r²SCAN predicts that the Sr-Sc-Pt-Cu compound SrScPt2Cu (space group No. 119) has a field gradient Vzz (Sr) of 5.53 ×10²¹ V/m², a field gradient's asymmetry (Sr) of 0.00, a quadrupole coupling size (Sr) of 40.8 MHz, a highest NQR line (Sr) of 6.80 MHz, a field gradient Vzz (Sc) of 2.01 ×10²¹ V/m² and a field gradient's asymmetry (Sc) of 0.00. r2SCAN+rVV10 gives Ca6S5 (calcium sulfide) (space group No. 12) an energy above hull of 44 meV/atom, a cohesive energy of 4.82 eV/atom and a density of 2.45 g/cm³. r2SCANh predicts that Cu4TiTeSe3 (space group No. 160) has a computed least direct gap of 0.78 eV, a density of 5.95 g/cm³ and an energy above competing phases of 16 meV/atom. r2SCAN+D3(BJ) predicts that Bi4Sb2Se9 (space group No. 12) has a hole mass (harmonic mean over directions) of 0.403 m_e and an energy of mixing from Bi2Se3 and Sb2Se3 in the P-3m1 structure of -2.839 meV/atom. r²SCAN predicts that CeFeSi-type GdTiGe has a mean Bader basin volume (Gd) of 20.7 Å³, a mean Bader basin volume (Ti) of 14.0 Å³ and a mean Bader basin volume (Ge) of 29.7 Å³. r²SCAN gives the Y-Rh-Ga compound YRh2Ga (space group No. 225) a mean Bader charge (Y) of 1.61 e, a mean Bader charge (Rh) of -0.91 e and a mean Bader charge (Ga) of 0.21 e. r2SCAN+rVV10 with HSE06 band edges gives v_Cu in Cu2CdGeTe3S (space group No. 8) (under the most favorable growth conditions for the defect) a formation energy with Fermi level in mid gap of 0.00 eV. r2SCAN shifted to the HSE06 gap + spin-orbit coupling predicts that LuInI6 (lutetium indium iodide) (space group No. 5) has a computed onset above band gap of 0.14 eV, an onset of direct absorption at 10 per μm of 2.81 eV, a direct absorption at 589 nm of 0.00 per μm and an efficiency of an ideal solar cell 0.5 μm thick by direct absorption of 15.3 %. r²SCAN predicts that the Pd-Pt compound Pd4Pt3 (space group No. 12) has an interband ε2 (3 eV) of 11 and an interband ε2 (5 eV) of 4.6. r²SCAN gives NdPt2B (neodymium platinum boride) (space group No. 180) a unscreened plasma energy of free electrons of 2.24 eV, a least unscreened plasma energy over polarisations of 1.98 eV, a lowest plasmon of 11.71 eV, a plasmonic quality −ε1/ε2 at 633 nm of 0.05, a sunlight absorbed by an opaque piece of 47 % and a daylight through a 10 nm film of 31 %. r²SCAN gives the Ce-Mn-Ni compound CeMnNi4 (space group No. 216) a computed band gap of 0.00 eV. r²SCAN predicts that the (001) surface plane of V2S3 (vanadium sulfide) (space group No. 2) (terminated by a half-occupied layer of S over V, 2 S, 2 V, 2 S, V, 2 S and V) has a moment within spheres of topmost atoms (V) of 0.33 μB. GGA-PBEsol gives the Fe-Ti-Ga compound FeTi2Ga2 (space group No. 127) a lattice constant a of 6.353 Å, a lattice constant c of 3.609 Å, a density of 6.634 g/cm³, a mean distance to the nearest neighbour of 2.478 Å, a shortest distance from Ga to its first shell of neighbours of 2.455 Å and a longest distance from Ga to its first shell of neighbours of 2.662 Å. r2SCAN+rVV10 shifted to the HSE06 gap predicts that AcPSe (space group I4mm) has a computed onset above band gap of 0.13 eV, an onset of direct absorption at 10 per μm of 2.43 eV, a direct absorption at 589 nm of 6.3 per μm and an efficiency of an ideal solar cell 0.5 μm thick by direct absorption of 13.1 %. r²SCAN predicts that BiSbO4 (space group No. 88) has a hole mass (harmonic mean over directions) of 1.426 m_e. r2SCAN+U gives FePt2SbO8(110) (space group No. 3) (remark: may be polar) a surface energy of 1.54 J/m².